According to r2SCAN+U, Ca2NiF7 (C2/m, monoclinic) has a cell volume V of 274.8 Å³ and a number of atoms in the cell of 20.
At the PET-MAD-S 1.6 (machine-learned potential) level, HfZrSi2 (P4/mmm) shows a unit cell volume of 76.49 Å³, a number of formula units Z of 1 and a volume per atom of 19.12 Å³.